| crystal | space group | case | theory | result |
|---|---|---|---|---|
| orthorhombic Sr₃Ga₂O₅Cl₂ | P2₁2₁2₁ | - | hybrid DFT (HSE06) | calculated least direct gap 5.25 eV; calculated band gap with spin-orbit coupling 5.25 eV |
| Sr2WN3 | P-1 | at 300 K | DFT (r2SCAN) | lattice thermal conductivity 3.4 W/(m K); isotopically pure lattice thermal conductivity 3.4 W/(m K); lattice thermal conductivity in 100 nm grains 2.5 W/(m K); lattice thermal diffusivity 1.7 mm²/s; isochoric heat capacity 1.95 MJ/(m³ K); heat capacity weighted anharmonic linewidth percent of frequency 2.3 |
| LaAgOSe | P4/nmm | at 300 K | DFT (r2SCAN) | frequency below which heat is carried in 100 nm grains (50%) 132 cm-1; frequency below which heat is carried in 100 nm grains (90%) 378 cm-1 |
| hexagonal Ni₅P₄ (pentanickel tetraphosphide) | P6₃mc | - | DFT (r2SCAN) | bulk modulus 186 GPa |